Simulation summary

tetragonal Ba2AuZn4Ge3 (P-4m2, no. 115) by r2SCAN => Poisson's ratio ν 0.33, crystallographic density Dx 7.24 g/cm3, bulk modulus 61.7 GPa, longitudinal wave velocity 3.59 km s⁻¹
tetragonal Sr2PtGa3Al4 (P-4m2, no. 115) by r2SCAN => Poisson's ratio ν 0.31, crystallographic density Dx 5.53 g/cm3, bulk modulus 68.3 GPa
rhombohedral AgSn2SeS3 (R-3m, no. 166) by r2SCAN+rVV10 => Poisson's ratio ν 0.40, crystallographic density Dx 5.19 g/cm3